Calculated properties

Q: What does r²SCAN with spin–orbit coupling give for intermetallic Y3ScFe8 (space group R3m, rhombohedral)?
A: The magnetocrystalline anisotropy coefficient is 0.030 MJ/m³, the magnetic anisotropy energy (MAE) is 0.0045 meV per magnetic atom and the spin-only saturation magnetization μ₀M_s is 0.87 T.

Task: estimate the HSE result for the manganese scandium selenide MnSc2Se4 (space group C2/m, monoclinic).
Answer: theoretical min. direct gap 1.69 eV

Task: estimate the r²SCAN result for LiMgTl (space group P63/mmc).
Answer: electron population outside the atomic regions per formula unit 0.04

Task: estimate the r²SCAN+rVV10 with HSE06 band edges result for the rhombohedral Ba2BiSbO6(10-14)/hexagonal MoSe2(0001) heterojunction, lattice match 2.
Answer: valence-band edge of the film above that of the substrate -0.353 eV and conduction-band edge of the film above that of the substrate 0.947 eV

Q: What does r²SCAN+rVV10 give for non-crystalline Al0.64Si0.36O1.68 (remark: a learned potential made the glass)?
A: The harmonic phonon specific heat at 500 K is 0.998 J/(g K) and the harmonic phonon specific heat at 600 K is 1.06 J/(g K).

Q: What does SG4 give for tetragonal KN3?
A: The static ε_r is 6.2.
In experiments on it, the static permittivity is 6.9.

Q: What does r²SCAN+rVV10 give for a Br-on-Cl substitution (Br(Cl)) (next to 1 Co) in cesium cobalt chloride Cs3CoCl5 (space group I4/mcm, tetragonal) (1 of 20 replaced)?
A: The theoretical maximum bandgap in the neighbourhood of the Fermi energy is 2.166 eV and the theoretical HOMO-LUMO energy gap ΔE_HL is 2.166 eV.

Task: estimate the r²SCAN+rVV10 shifted to the HSE06 gap result for C3H9N3O2 (space group P2_12_12_1, orthorhombic).
Answer: static refractive index n(0) 1.61, ε_∞ 2.58, optical constant n at 589 nm 1.62, long-wavelength birefringence 0.188, optical anisotropy Δn (589 nm) 0.200 and reciprocal dispersive power 52

Task: estimate the r²SCAN result for Zn5Ga6 (space group C2/m).
Answer: interband part of Im ε(ω) at a photon energy of 0.5 eV 91, interband part of Im ε(ω) at a photon energy of 0.75 eV 78, interband part of Im ε(ω) at a photon energy of 1 eV 74, interband part of Im ε(ω) at a photon energy of 1.25 eV 63, interband part of Im ε(ω) at a photon energy of 1.5 eV 61 and interband part of Im ε(ω) at a photon energy of 2 eV 45

Task: estimate the r²SCAN+rVV10 result for LuAcSe2 (space group R-3m).
Answer: D(E_F) with spin-orbit interaction 0.33 per eV per atom

Q: What does PET-OMat-S (machine-learned potential) give for intermetallic IrCoCu2Al6 (space group P3m1, trigonal) (remark: without LO-TO splitting)?
A: The ω_max(Γ) is 381 cm-1.

Task: estimate the r²SCAN+rVV10 result for the Mössbauer signal from 119Sn nuclei in zinc tin arsenide ZnSnAs2 (space group R3m, rhombohedral).
Answer: Sn IS vs. CaSnO3 or SnO2 1.88 mm/s, nuclear quadrupole splitting of Sn 0.86 mm/s, principal component of the electric field gradient at the tin site -10.3 ×10²¹ V/m² and EFG asymmetry parameter η at the Sn site 0.00

Task: estimate the r²SCAN result for the lanthanum copper germanide La2CuGe6 (space group Amm2, orthorhombic).
Answer: principal component of the electric field gradient at the copper site -1.26 ×10²¹ V/m², EFG asymmetry parameter η at the Cu site 0.54, abs(C_Q) for Cu 6.72 MHz and highest ν_NQR(Cu) 3.52 MHz

Q: What does r²SCAN with spin–orbit coupling give for intermetallic Ca3MgNi8 (space group R3m, rhombohedral)?
A: The magnetocrystalline anisotropy coefficient is 0.063 MJ/m³, the magnetic anisotropy energy (MAE) is 0.0085 meV per magnetic atom and the spin-only saturation magnetization μ₀M_s is 0.12 T.

Task: estimate the r²SCAN result for the gold zinc antimonide AuZnSb (space group F-43m, cubic).
Answer: cell volume per atom 21.7 Å³/atom

Task: estimate the r²SCAN result for the strontium calcium neptunium nitride SrCa2NpN4 (space group Imma, orthorhombic).
Answer: electron effective mass m* 6.20 m_e

Task: estimate the r²SCAN+U result for Ca2MnGeO6 (space group P21/c) (at 300 K).
Answer: a-axis lattice thermal conductivity of a single 100 nm grain 5.2 W/m·K, lattice thermal conductivity along the b axis within a single 100 nm grain 5.2 W/m·K and lattice thermal conductivity along the c axis within a single 100 nm grain 5.5 W/m·K

Task: estimate the mBEEF result for intermetallic Zr2NiIn (space group P4/mmm, tetragonal).
Answer: E_form -0.39 eV/atom

Q: What does r²SCAN give for the silver indium chromium selenide AgInCr4Se8 (space group F-43m, cubic)?
A: The first moment of the normalized silver partial phonon density of states is 91 cm-1, the first moment of the normalized indium partial phonon density of states is 125 cm-1, the first moment of the normalized chromium partial phonon density of states is 221 cm-1 and the first moment of the normalized selenium partial phonon density of states is 158 cm-1.

Q: What does r²SCAN+rVV10 with HSE06 band edges give for a hexagonal Ti2GaN(0001) contact on hexagonal BN(0001) (remark: this method failed a lab check: a barrier's change between two metals on one substrate)?
A: The Φ_Bn is 2.08 eV and the Φ_Bp is 3.44 eV.

Task: estimate the r²SCAN result for intermetallic MgCu2Ag (space group Pmmn, orthorhombic).
Answer: Cu–Ag nearest-neighbor distance 2.66 Å and Mg–Cu nearest-neighbor distance 2.70 Å

Task: estimate the r²SCAN result for ordered NaBr0.5Cl0.5 (space group Cmmm, orthorhombic).
Answer: static ε_r 3.6

Q: What does r²SCAN+rVV10 give for Im-3m Fe(100) on I4/mmm MoSi2(001)?
A: The work per unit area to separate the interface into two free surfaces is 4.17 J/m2, the minimum distance across the interface d_min is 2.22 Å and the ΔΦ (film relative to the substrate) is -0.77 eV.

Q: What does r²SCAN give for the (01-12) face of silver fluoride Ag2F3 (space group R-3c, rhombohedral)?
A: The work function Φ is 6.20 eV.

Task: estimate the r²SCAN+rVV10 result for the silver cadmium indium selenide AgCdInSe3 (space group Cm, monoclinic).
Answer: 11 component of the elastic stiffness tensor in Voigt notation 80.2 GPa, 12 component of the elastic stiffness tensor in Voigt notation 38.8 GPa, 13 component of the elastic stiffness tensor in Voigt notation 44.3 GPa, 22 component of the elastic stiffness tensor in Voigt notation 74.4 GPa, 23 component of the elastic stiffness tensor in Voigt notation 44.9 GPa and 33 component of the elastic stiffness tensor in Voigt notation 70.6 GPa

Task: estimate the r²SCAN result for intermetallic Mg4Au5Sn (space group P4/mmm, tetragonal).
Answer: worst-axis ρ_0λ 14.1 ×10⁻¹⁶ Ω m²

Task: estimate the r²SCAN result for L10 PdAg (space group P4/mmm).
Answer: shear modulus μ 44 GPa and Young modulus 118 GPa

Task: estimate the r²SCAN result for the lithium tin oxide Li8SnO6 (space group R-3, rhombohedral).
Answer: 11 component of the elastic stiffness tensor in Voigt notation 192 GPa, 12 component of the elastic stiffness tensor in Voigt notation 60.4 GPa, 13 component of the elastic stiffness tensor in Voigt notation 56.5 GPa, 33 component of the elastic stiffness tensor in Voigt notation 197 GPa, 44 component of the elastic stiffness tensor in Voigt notation 80.0 GPa and 14 component of the elastic stiffness tensor in Voigt notation 2.8 GPa

Task: estimate the r²SCAN result for the erbium platinum fluoride ErPtF7 (space group P2_1/c, monoclinic).
Answer: electron effective mass m* 4.70 m_e

Q: What does r²SCAN give for the calcium lanthanum germanide CaLaGe (space group P-62m, hexagonal)?
A: The magnetic moment is 0.33 μB/atom.

Q: What does r²SCAN+rVV10 give for SnGe2Se3 (space group P3m1, trigonal)?
A: The cell volume per atom is 24.3 Å³/atom.

Task: estimate the r²SCAN result for Nb6RhAu (space group Pm-3).
Answer: shear modulus μ 86 GPa and Young modulus 225 GPa